First-principles data

NiVSi₃ (Cmmm) by r²SCAN+rVV10 => density of states within about 0.2 eV of the Fermi energy 0.387 states/eV per atom, DOS spin polarization near EF 34.93 %, max. atomic spin moment ms 2.008 μ_B
Ga₂NSb (Pmc2₁), at 2 GPa by DFT-r2SCAN => density of states within about 0.2 eV of the Fermi energy 0.169 states/eV per atom
Ag₃Cu₂La (P6/mmm) by HSE03+SOC => density of states within about 0.2 eV of the Fermi energy 0.640 states/eV per atom
Ta3Sn (Pm-3n), -3.6% biaxial strain in the (001) plane by HSE12s => density of states within about 0.2 eV of the Fermi energy 0.742 states/eV per atom, elastic strain energy 64.66 meV per atom, average in-plane normal stress (+ tensile, − compressive) -15.79 GPa
chromium monocarbide (CrC) (Fm-3m), under biaxial strain of -3% in the (001) plane by DFT-r2SCAN => density of states within about 0.2 eV of the Fermi energy 0.351 states/eV per atom, mean carrier speed at the Fermi energy 3.605 10⁵ m/s, max. atomic spin moment ms 2.086 μ_B
Co₂BaGe₂ (I4/mmm) by DFT-HSE06 => density of states within about 0.2 eV of the Fermi energy 0.207 states/eV per atom
plutonium dodecaboride (PuB₁₂) (Fm-3m), (0 0 1)-oriented surface, 7.4 Å thick layer by DFT-HSE06 => density of states within about 0.2 eV of the Fermi energy 0.118 states/eV per atom, DOS spin polarization near EF -1.28 %, max. atomic spin moment ms 4.481 μ_B
Ti2Cd (I4/mmm) by WC => density of states within about 0.2 eV of the Fermi energy 0.648 states/eV per atom, mean carrier speed at the Fermi energy 2.834 10⁵ m/s
CrZrSe₄ (P2/m) by SCAN => density of states within about 0.2 eV of the Fermi energy 0.414 states/eV per atom, DOS spin polarization near EF 46.04 %, max. atomic spin moment ms 2.921 μ_B
Fe3CoN4 (P-43m), +1% biaxial strain in the (001) plane by AM05 => density of states within about 0.2 eV of the Fermi energy 0.561 states/eV per atom
elemental phosphorus (P) (R-3m), R-3m before relaxation by vdW-DF3-opt2 => density of states within about 0.2 eV of the Fermi energy 0.151 states/eV per atom, mean carrier speed at the Fermi energy 6.069 10⁵ m/s
InCu₆Ge (P4/mmm) by DFT-r2SCAN => density of states within about 0.2 eV of the Fermi energy 0.283 states/eV per atom
Pd₂Nb (Immm), under biaxial strain of -1% in the (100) plane by OFR2 => density of states within about 0.2 eV of the Fermi energy 0.609 states/eV per atom, mean carrier speed at the Fermi energy 5.399 10⁵ m/s, elastic strain energy 3.707 meV per atom, average in-plane normal stress (+ tensile, − compressive) -3.653 GPa
Zn₂Ru₂LaC (P4/mmm) by DFT-r2SCAN => density of states within about 0.2 eV of the Fermi energy 0.470 states/eV per atom
InCuZr (F-43m) by DFT-HSE06 => density of states within about 0.2 eV of the Fermi energy 0.131 states/eV per atom, Hill shear modulus 60.62 GPa, Hill Young's modulus EH 152.8 GPa, elastic constant C11 194.3 GPa, elastic constant C12 62.26 GPa, elastic constant C44 57.28 GPa
InCaSeS (R3m), in the unit cell of CaYSeS by WC => density of states within about 0.2 eV of the Fermi energy 0.735 states/eV per atom, mean carrier speed at the Fermi energy 2.293 10⁵ m/s